Simulation summary

Within EAM (force field), rhombohedral Fe2CoNi (R3m) is found to have a unit cell volume (hexagonal axes, 12 atoms) of 135.9 Å³.
tetragonal Li3VS4 (I-42m) was studied in r²SCAN, where its unit cell volume (16 atoms) equals 329.0 Å³.
orthorhombic HfRuN2 (Pmma) was studied in PET-OMAD-S (machine-learned potential), where its unit cell volume equals 84.07 Å³ and its number of formula units Z equals 2.
monoclinic C2H7B7ClIP2 (P21/c) was studied in r2SCAN+rVV10, where its unit cell volume equals 1042 Å³, its number of formula units Z equals 4 and its volume per atom equals 13.02 Å³.
Within HSE06+D3, orthorhombic Sc2O2ICl (Pmmn) is found to have a unit cell volume of 239.2 Å³ and a number of formula units Z of 2.
monoclinic NaIn2GaI4 (P2/m) was studied in LDA, where its unit cell volume equals 273.8 Å³ and its number of atoms in the cell equals 8.
Within LDA, Cu2PbO2 (C2/c) is found to have a unit cell volume (20 atoms) of 277.4 Å³ and a volume per atom of 13.87 Å³.
Within r²SCAN, orthorhombic Hf2CAl (Imm2) is found to have a unit cell volume (8 atoms) of 123.8 Å³ and a volume per atom of 15.48 Å³.
B11 ZrAg was studied in r2SCAN+D4, where its unit cell volume equals 79.44 Å³ and its number of formula units Z equals 2.
monoclinic KInS2 (C2/c) was studied in r2SCAN+D4, where its unit cell volume (64 atoms) equals 1790 Å³.
monoclinic Ba3In2Sb4 (C2/m) was studied in r2SCAN+rVV10, where its unit cell volume (18 atoms) equals 653.9 Å³.
NiPtAu8 (P4/m) was studied in MACE-MPA-0 (machine-learned potential), where its unit cell volume equals 170.6 Å³, its number of atoms in the cell equals 10 and its volume per atom equals 17.06 Å³.